Within HSE06, dicalcium aluminate (Ima2) is found to have a volume of the unit cell (Z = 4) of 407.5 Å³.
Mg2CdZnO4 (Cm) was studied in MACE-MPA-0 (machine-learned potential), where its volume of the unit cell (48 atoms) equals 524.3 Å³ and its volume per atom equals 10.92 Å³.
Within r2SCAN+rVV10, W3MoSe4S4 (P3m1) is found to have a volume of the unit cell of 232.1 Å³ and a number of formula units Z of 1.
AuAgIn4 (P4/mmm) was studied in PBEsol, where its volume of the unit cell (6 atoms) equals 140.4 Å³ and its volume per atom equals 23.40 Å³.
In6AlGaSb8 (Amm2) was studied in r2SCAN, where its volume of the unit cell equals 1075 Å³ and its number of formula units Z equals 2.
Within r2SCAN+rVV10, LiThAsTe (R3m) is found to have a volume of the unit cell (hexagonal axes) of 331.0 Å³ and a number of formula units Z of 3.
Within HISS, Y5In (P4/mmm) is found to have a volume of the unit cell (6 atoms) of 192.3 Å³.
Y11Ni4Zn9 (Cmmm) was studied in r2SCAN, where its volume of the unit cell (48 atoms) equals 1004 Å³.
Within r2SCAN, In3BAl2Sb6 (Pmm2) is found to have a volume of the unit cell (Z = 1) of 360.5 Å³.
Within LDA, CsZn4BiAs2 (P4/mmm) is found to have a volume of the unit cell of 188.5 Å³, a number of atoms in the cell of 8 and a volume per atom of 23.57 Å³.
A15 V3Sb (Pm-3n) was studied in r2SCAN, where its volume of the unit cell (8 atoms) equals 118.0 Å³.
Within r2SCAN+rVV10, BaEuMnS3 (Cmcm) is found to have a volume of the unit cell of 612.5 Å³ and a number of formula units Z of 4.
Within PBEsol, LuCu2InO4 (P-3m1) is found to have a volume of the unit cell of 111.8 Å³ and a number of atoms in the cell of 8.
Within rVV10, SrGe2BrCl5 (Cm) is found to have a volume of the unit cell of 500.5 Å³, a number of formula units Z of 2 and a volume per atom of 27.80 Å³.
CeTcAl2 (Cmcm) was studied in PBE, where its volume of the unit cell (Z = 4) equals 308.6 Å³.
NaSr3Ti2V2N8 (P4mm) was studied in r2SCAN, where its volume of the unit cell equals 222.1 Å³ and its number of atoms in the cell equals 16.